Calculated properties

Task: estimate the DFT (PBEsol) result for Fe2CoPt2 in I4mm, tetragonal.
Answer: unit-cell volume 127.2 Å³ and number of formula units Z 2

Task: estimate the r²SCAN+rVV10 result for Si2Se in Cmcm, orthorhombic.
Answer: cell volume V (Z = 4) 274.1 Å³ and volume per atom 22.84 Å³

Task: estimate the DFT (PBEsol) result for Mg2Hg2STe3 in R3m.
Answer: unit cell volume (hexagonal axes) 753.7 Å³ and number of atoms in the cell 24

Task: estimate the DFT (PBE) result for SnSiO4 in P21/c.
Answer: conventional cell volume 121.6 Å³ and number of atoms in the cell 12

Q: What does r²SCAN+U+rVV10 give for K2Hg2NiBr8 in P-1, triclinic?
A: The cell volume V (13 atoms) is 388.8 Å³.

Task: estimate the DFT (PBEsol) result for NaCl-type InTe.
Answer: volume of the conventional unit cell (Z = 4) 232.4 Å³

Q: What does GFN1-xTB (tight binding) give for ordered In0.8Al0.2N in R3m, rhombohedral?
A: The conventional cell volume (hexagonal axes) is 490.8 Å³, the number of atoms in the cell is 30 and the volume per atom is 16.36 Å³.

Task: estimate the PET-OMat-S (machine-learned potential) result for Sn3GeTe3Se in R3m, rhombohedral.
Answer: conventional cell volume (hexagonal axes) 758.2 Å³ and number of atoms in the cell 24

Task: estimate the r²SCAN+D3(BJ) result for RuO4 in P-43n, cubic.
Answer: cell volume V (Z = 8) 580.2 Å³ and volume per atom 14.51 Å³

Q: What does PBE+U give for Rb3MnNi2F9 in P6_3/mmc, hexagonal?
A: The volume of the unit cell (30 atoms) is 461.4 Å³.

Task: estimate the PET-OMAD-S (machine-learned potential) result for WTeS6 in R-3, rhombohedral.
Answer: unit-cell volume (hexagonal axes) 490.1 Å³ and number of formula units Z 3

Q: What does DFT (PBEsol) give for YbLa2O4I in P4/mmm?
A: The unit cell volume (Z = 1) is 150.3 Å³ and the volume per atom is 18.79 Å³.

Q: What does DFT (PBEsol) give for Pb2SnS2Te in P3m1, trigonal?
A: The unit cell volume (Z = 1) is 163.2 Å³ and the volume per atom is 27.21 Å³.

Task: estimate the DFT (r2SCAN) result for CsCl-type AlRu.
Answer: cell volume (Z = 1) 26.53 Å³

Q: What does HSEsol give for Na2PdS2 in Cmc2_1, orthorhombic?
A: The unit cell volume is 390.9 Å³, the number of formula units Z is 4 and the volume per atom is 19.54 Å³.

Q: What does DFT (r2SCAN) give for PdTi5Te10 in Cm, monoclinic?
A: The unit cell volume (Z = 2) is 874.9 Å³.